First-principles data

Fe3Ni4Pd (space group Cmmm, #65) by LAK (remark: another spin order may be lower) => net magnetic moment 12.14 μB/formula unit
Ni4Pd5 (space group I4/mmm, #139) by r²SCAN => net magnetic moment 5.01 μB/formula unit
Br2CuO2Sr2 (space group I4/mmm, #139) by r2SCAN+rVV10 => net magnetic moment 0.00 μB/formula unit
CoF5Na2 (space group C2/c, #15) by PBE+U => net magnetic moment 0.00 μB/formula unit